Simulation summary

CuGd₃O₆ (P-1, #2), double counting: following, bands: r2scan, kelvin: 600 by r2SCAN+DMFT at 600 K with no U on the anions, paramagnetic → maximum persistent local moment μ_loc (one Cartesian component, paramagnetic DMFT) 0.00 μ_B, largest DMFT instantaneous on-site magnetic moment (z component) 0.74 μ_B